MACE-MPA-0 (machine-learned potential) run on Nb-Pd-Pt compound NbPd2Pt in P4/mmm, #123 finished: unit cell volume (Z = 1) = 63.37 Å³
DFT-LDA run on NaAuC2 (sodium gold carbide) in P4/mmm, #123 finished: cell volume V (Z = 1) = 66.59 Å³, volume per atom = 16.65 Å³
MACE-MPA-0 (machine-learned potential) run on YNiCu in P-6m2 finished: cell volume V = 54.06 Å³, number of formula units Z = 1
HISS run on Fe6SnGe in P4/mmm finished: unit-cell volume (8 atoms) = 110.4 Å³